Computed values

* cubic AlMn4Zn3 [Im-3m]: r²SCAN conventional cell volume 229.3 Å³, number of atoms in the cell 16, volume per atom 14.33 Å³
* triclinic Cu2HgSeSiTe3 [P1]: PBEsol volume of the unit cell 208.7 Å³, number of formula units Z 1
* BaRhO6Br [P312]: PBEsol (remark: doubtful: two programs disagree under PBEsol) conventional cell volume (Z = 1) 132.5 Å³
* CaHAs [Pnma]: optB86b-vdW unit cell volume (Z = 4) 223.9 Å³
* monoclinic S2Se2SnW [C2/m]: r2SCAN+rVV10 cell volume (12 atoms) 277.9 Å³, volume per atom 23.16 Å³
* tetragonal GaSbSn [I4mm]: r2SCAN+rVV10 conventional cell volume (6 atoms) 148.6 Å³, volume per atom 24.77 Å³
* L21 Ru2SiV: PBEsol (remark: not the ground state) unit cell volume 202.7 Å³, number of atoms in the cell 16, volume per atom 12.67 Å³
* alpha-bismuth: HSE06+D3 unit cell volume (hexagonal axes) 198.2 Å³, number of atoms in the cell 6, volume per atom 33.04 Å³
* monoclinic AlGaSb2 [Cm]: PBEsol cell volume 694.9 Å³, number of formula units Z 6
* ZnZrIrNi [F-43m]: r²SCAN volume of the conventional unit cell (Z = 4) 239.5 Å³, volume per atom 14.97 Å³
* tetragonal In2PdZr [P4/mmm]: PBEsol unit-cell volume (Z = 1) 76.69 Å³, volume per atom 19.17 Å³
* MgPb2TeO6 [Fm-3m]: MACE-MPA-0 (machine-learned potential) unit-cell volume 528.9 Å³, number of formula units Z 4, volume per atom 13.22 Å³